First-principles data

When ordered Rb0.75K0.25F (space group No. 221) is calculated with rSCAN, the atomic volume is 21.3 A^3/atom. When BeRh3Nb (space group No. 221) is calculated with r2SCAN, the ρ_calc is 9.96 g cm⁻³, the crystal binding energy relative to isolated atoms is 5.51 eV atom⁻¹ and the density of states at the Fermi level is 0.261 per eV per atom. When L11 CuNi (space group No. 166) is calculated with PBE, the average band velocity magnitude at EF is 3.504 10⁵ m/s, the direction-averaged Drude plasma frequency is 5.494 eV, the Drude ħω_p (ab-plane component) is 5.892 eV, the direction-averaged resistivity scaling figure of merit (ρ0λ) is 6.796 10⁻¹⁶ Ω m², the ab-plane ρ × λ is 5.720 10⁻¹⁶ Ω m² and the product of resistivity and electron mean free path along the c direction is 10.89 10⁻¹⁶ Ω m². When RbNH2SO3 (space group No. 61) is calculated with HSE06, the calculated band-gap energy is 7.19 eV. When Cd2Cs2I5Br (space group No. 139) is calculated with MACE-MPA-0 (machine-learned potential) (remark: doubtful: the cell and its end members may not have kept one structure), the energy relative to the composition-weighted average of CsCdBr3 and CsCdI3 in their Pm-3m forms is 2.421 meV atom⁻¹. When Ni2BaSi2 (space group No. 63) is calculated with r²SCAN, from the optical spectrum, the ωp,intra is 3.21 eV. When Al4V8C3N (space group No. 164) is calculated with r2SCAN, the formation energy from the elements is -0.66 eV atom⁻¹. We ran GW (G₀W₀@PBE) on AlB2PAs2 (space group P3m1) and found that its calculated band-gap energy is 1.44 eV.